First-principles data

compound & symmetry & functional & result \\
\hline
La$_2$NiO$_3$F$_2$ & #66 & r2SCAN+U & field gradient Vzz (La) 6.36 ×10²¹ V/m²; field gradient's asymmetry (La) 0.79; quadrupole coupling size (La) 31.7 MHz; highest NQR line (La) 6.34 MHz; field gradient Vzz (Ni) 11.0 ×10²¹ V/m²; field gradient's asymmetry (Ni) 0.02 \\
La$_2$MnRh$_3$P$_4$ & #115 & r²SCAN & field gradient Vzz (La) 1.82 ×10²¹ V/m²; field gradient's asymmetry (La) 0.32; quadrupole coupling size (La) 9.05 MHz; highest NQR line (La) 1.92 MHz; field gradient Vzz (Mn) 0.91 ×10²¹ V/m²; field gradient's asymmetry (Mn) 0.36 \\
TaNb$_2$O$_6$ & #136 & r²SCAN & field gradient Vzz (Ta) -22.0 ×10²¹ V/m²; field gradient's asymmetry (Ta) 0.61; quadrupole coupling size (Ta) 1683 MHz; highest NQR line (Ta) 347 MHz; field gradient Vzz (Nb) 9.27 ×10²¹ V/m²; field gradient's asymmetry (Nb) 0.35 \\
Zr$_2$NiRh & #11 & r²SCAN & field gradient Vzz (Ni) 2.77 ×10²¹ V/m²; field gradient's asymmetry (Ni) 0.68; quadrupole coupling size (Ni) 10.8 MHz; highest NQR line (Ni) 5.82 MHz; field gradient Vzz (Rh) 7.96 ×10²¹ V/m²; field gradient's asymmetry (Rh) 0.34 \\
Ag$_2$ZnBr$_2$Cl$_2$ & #31 & r2SCAN+rVV10 & field gradient Vzz (Br) -15.7 ×10²¹ V/m²; field gradient's asymmetry (Br) 0.75; quadrupole coupling size (Br) 118 MHz; highest NQR line (Br) 64.0 MHz \\
Ca3CuIn3Si2 & P-62m & r²SCAN & field gradient Vzz (Ca) -0.93 ×10²¹ V/m²; field gradient's asymmetry (Ca) 0.55; quadrupole coupling size (Ca) 0.913 MHz; highest NQR line (Ca) 0.190 MHz; field gradient Vzz (Cu) 1.07 ×10²¹ V/m²; field gradient's asymmetry (Cu) 0.00 \\
Ni2IrTe4 & C2/m & r²SCAN & field gradient Vzz (Ni) 2.03 ×10²¹ V/m²; field gradient's asymmetry (Ni) 0.36; quadrupole coupling size (Ni) 7.95 MHz; highest NQR line (Ni) 4.06 MHz \\
Ca3GaAs3 & Pnma & r²SCAN & field gradient Vzz (Ga) 1.30 ×10²¹ V/m²; field gradient's asymmetry (Ga) 0.81; quadrupole coupling size (Ga) 5.39 MHz; highest NQR line (Ga) 2.98 MHz \\
Ca$_2$MgZnN & #123 & r²SCAN & field gradient Vzz (Ca) -7.33 ×10²¹ V/m²; quadrupole coupling size (Ca) 7.23 MHz; highest NQR line (Ca) 1.55 MHz; field gradient Vzz (Mg) -4.92 ×10²¹ V/m²; field gradient's asymmetry (Mg) 0.01 \\
K2CrCl5·H2O & Pnma & r2SCAN+U & field gradient Vzz (K) 0.95 ×10²¹ V/m²; field gradient's asymmetry (K) 0.19; quadrupole coupling size (K) 1.39 MHz; highest NQR line (K) 0.699 MHz; field gradient Vzz (Cr) -1.21 ×10²¹ V/m²; field gradient's asymmetry (Cr) 0.85 \\
Ba$_2$Sc$_2$O$_5$ & #46 & r²SCAN & field gradient Vzz (Ba) 7.66 ×10²¹ V/m²; field gradient's asymmetry (Ba) 0.65; quadrupole coupling size (Ba) 43.7 MHz; highest NQR line (Ba) 23.4 MHz \\
Sr2PdZn4Ge3 & P-4m2 & r²SCAN & field gradient Vzz (Sr) 1.38 ×10²¹ V/m²; field gradient's asymmetry (Sr) 0.28; quadrupole coupling size (Sr) 10.2 MHz; highest NQR line (Sr) 1.69 MHz; field gradient Vzz (Pd) 8.00 ×10²¹ V/m²; field gradient's asymmetry (Pd) 0.00 \\
Cs3FeS3 & Cmce & r2SCAN+rVV10 & field gradient Vzz (Fe) 3.89 ×10²¹ V/m²; field gradient's asymmetry (Fe) 0.52 \\
NaTlRaO$_3$ & #15 & r²SCAN & field gradient Vzz (Ra) 7.38 ×10²¹ V/m²; field gradient's asymmetry (Ra) 0.51 \\
KTlCrO$_4$ & #63 & r²SCAN & field gradient Vzz (K) -1.60 ×10²¹ V/m²; field gradient's asymmetry (K) 0.77; quadrupole coupling size (K) 2.34 MHz; highest NQR line (K) 1.28 MHz; field gradient Vzz (Tl) -3.49 ×10²¹ V/m²; field gradient's asymmetry (Tl) 0.03 \\
BaRhBi & #12 & r2SCAN+rVV10 & field gradient Vzz (Bi) 33.0 ×10²¹ V/m²; field gradient's asymmetry (Bi) 0.55; quadrupole coupling size (Bi) 337 MHz; highest NQR line (Bi) 54.8 MHz \\